First-principles data

triclinic BaInBF6 in P1; HSE06; computed electronic band gap 4.51 eV
Hf3Ga2Al2 in Immm; r2SCAN; computed electronic band gap 0.00 eV
Sr2HoTaO6 in P21/c; HSE06 (remark: 4f levels left out); computed electronic band gap 5.49 eV
trigonal ZrMo2O8 (zirconium(IV) molybdate) in P-3m1, +2% strain along [1-100], no Poisson relaxation; r2SCAN+D3(BJ); computed electronic band gap 3.56 eV
Cs2UI4F2 in C2/m; r2SCAN+U; computed electronic band gap 2.09 eV
rhombohedral Cd2Pb3Se5 in R-3m, +2% strain along [11-20], no Poisson relaxation; BLYP; computed electronic band gap 0.45 eV
monoclinic V6Li2O13 in C2/m; HSE06; computed electronic band gap 0.00 eV
rhombohedral InYSe3 in R3c, (11-20)-oriented surface, slab thickness = 14.1 Å; PBEsol; computed electronic band gap 0.96 eV
tetragonal ZrHfSr3O7 in I4mm; PBEsol; computed electronic band gap 3.27 eV
GaAlN2 in I-42d, -1.5% biaxial strain in the (001) plane; mTASK; computed electronic band gap 4.28 eV
rhombohedral Bi2BaLi4 in R-3m, (10-10)-oriented surface, slab thickness = 5.6 Å; HSE06 (remark: doubtful: the cells may differ in a second way, such as a distortion that only some of them made, so their differences needn't come from the stated change); computed electronic band gap 0.93 eV
monoclinic C3H9ClSn in P21/m; DD-r2SCANH; computed electronic band gap 8.09 eV
CdO in Fm-3m, +1.6% biaxial strain in the (001) plane, other dimensions held; r2SCAN+D4; computed electronic band gap 0.00 eV [experiment: unstrained CdO (rocksalt, Fm-3m): band gap 0.84 eV (300 K, indirect)]
tetragonal PaTl2KF8 in I-4m2; HSE06; computed electronic band gap 4.56 eV
cubic Al2Co3Si3O12 in Ia-3d; HSE06; computed electronic band gap 5.04 eV
tetragonal Ag2NiSi in I4/mmm; HSE06; computed electronic band gap 0.00 eV
orthorhombic TiBrClI2 in Cmmm, superlattice with 1/1 periodicity; MS-B86bl; computed electronic band gap 0.74 eV
orthorhombic Au2La4O in Cmce; HSE06; computed electronic band gap 0.00 eV
orthorhombic PbAg2S3 in Cmc21; vdW-DF3-opt2 (remark: doubtful: the gap is so narrow that the bands may be crossed or inverted); computed electronic band gap 0.05 eV
C14H18Au2Cl4N2 in C2/m, +1.5% biaxial strain in the (001) plane, other dimensions held; rVV10; computed electronic band gap 1.16 eV
C15 Al2Ho; SCAN+rVV10 (remark: not the ground state); computed electronic band gap 0.00 eV
orthorhombic PdPt5 in Cmmm, [001], [100] shear strain component = +1.5%; r2SCAN+D3(BJ); computed electronic band gap 0.00 eV
Ca2OsH6 in Fm-3m; HSE06; computed electronic band gap 4.00 eV
orthorhombic SrMoO4 (strontium molybdate(VI)) in Cmcm; evGW@r2SCAN; computed electronic band gap 7.35 eV